crystal	symmetry	theory	result
Ca₂AuP	R3m	LC-ωPBE+SOC	unit-cell volume (hexagonal axes) 329.6 Å³; number of atoms in the cell 12; volume per atom 27.47 Å³
CdInAlO4	R3m	MACE-MPA-0+D3(BJ) (machine-learned potential)	cell volume (hexagonal axes) 261.1 Å³; number of atoms in the cell 21
Ba₃MgP₂O	P4/mmm	PBE	volume of the conventional unit cell (7 atoms) 228.5 Å³
PtAg3	Pm-3m	PET-OMat-S (machine-learned potential)	unit cell volume 68.12 Å³; number of formula units Z 1
AlGeSe3	P-31m	r²SCAN+D4	cell volume V (10 atoms) 236.3 Å³; volume per atom 23.63 Å³
cubic zinc telluride	-	mBEEF	unit cell volume 233.2 Å³; number of formula units Z 4
Hg₅Se₄Te	R3m	SevenNet-0 (machine-learned potential)	volume of the conventional unit cell (hexagonal axes) 961.1 Å³; number of formula units Z 3; volume per atom 32.04 Å³
Tl₂ZnSiTe₄	I4̄2m	r²SCAN+rVV10	unit-cell volume 483.7 Å³; number of atoms in the cell 16